- monoclinic Sn2MnI6 (space group C2/m, No. 12): optB88-vdW net magnetization 0.00 μ_B/atom
- monoclinic C4H8N2O3 (space group P2_1/c, No. 14), neutral O vacancy, in the oxygen-rich limit, 4e position at fractional coordinates 0.02, 0.2, 0.75: r2SCAN+rVV10 unrelaxed formation energy E_f 4.69 eV, change in net magnetic moment 0.0 μB
- orthorhombic Al4CuAg2 (space group Imm2, No. 44), neutral Al vacancy (next to 5 Ag, 3 Al and 4 Cu), 35-atom simulation cell: r2SCAN+D4 density of states within about 0.4 eV of the Fermi energy 0.321 states/eV per atom
- orthorhombic Ru2La7Ge2 (space group Imm2, No. 44): r2SCAN Bader volume averaged over La sites 25.9 Å3, Bader volume averaged over Ru sites 31.8 Å3, Bader volume averaged over Ge sites 34.4 Å3
- hexagonal Bi2Pd3 (space group P-6m2, No. 187): LDA mean atomic volume 19.8 Å³ per atom
- orthorhombic AgTlSe (space group Pnma, No. 62): r2SCAN+rVV10 bulk modulus 52 GPa
- hexagonal GaInS3 (space group P6_1, No. 169), T/K = 600: r2SCAN lattice thermal conductivity 1.7 W/(m·K), lattice thermal conductivity without isotope scattering 1.8 W/(m·K), lattice contribution to the thermal conductivity with 100 nm grains 1.1 W/(m·K), phonon thermal diffusivity 1.0 mm²/s, volumetric heat capacity at constant volume 1.68 MJ/(m³ K), heat-capacity-weighted anharmonic linewidth-to-frequency ratio in percent 3.8
- cubic Al3Fe2Y3O12 (space group Ia-3d, No. 230): r2SCAN+U phonon free energy Fph(50 K) 75 meV/atom, phonon free energy Fph(100 K) 74 meV/atom, phonon free energy Fph(200 K) 67 meV/atom, phonon free energy Fph(298 K) 54 meV/atom, phonon free energy Fph(600 K) -21 meV/atom, phonon free energy Fph(1000 K) -174 meV/atom